[r²SCAN] GaZn2AuLa (space group Imm2): N(EF) = 0.55 per eV per atom
[r²SCAN] Zn7Co5La (space group Imm2): N(EF) = 0.49 per eV per atom